BeSi3 on amorphous ZrO2 was studied in r2SCAN (remark: a learned potential made the glass), where its separated-electrode WF equals 4.27 eV and its work per unit area to separate the interface without relaxation equals 3.06 J/m². Pb substituting for Si (3-fold site) in Sc3Cu4Si4 in C2/m (1 in 12) was studied in r²SCAN+SOC (remark: doubtful: it includes the strain energy of another functional's geometry), where its energy of substitution equals 1.58 eV. Within r²SCAN+rVV10, Cu2CrTe4 in No. 111 is found to have a calculated Eg of 0.00 eV. CoWO3F2 in Cmcm was studied in r²SCAN+U, where its E_hull equals 17 meV/atom and its mass density equals 6.15 g/cm3.